First-principles data

## LaAg₂Zn [R3̄m]
HSE06 results
density of states within about 0.2 eV of the Fermi level: 0.614 states/eV per atom
mean Fermi velocity: 5.578 10⁵ m/s

## sinoite (disilicon dinitride oxide), substitutional niobium impurity at the silicon site (NbSi)
HSE06 results
zero phonon line (electron capture at charge +1): 3.58 eV
relaxation energy (electron capture at charge +1): 0.91 eV
mean phonon energy (electron capture at charge +1): 109 meV
lower bound on the Huang Rhys factor (electron capture at charge +1): 8.3
classical barrier to nonradiative capture (electron capture at charge +1): 1.97 eV
emission peak if radiative (electron capture at charge +1): 2.67 eV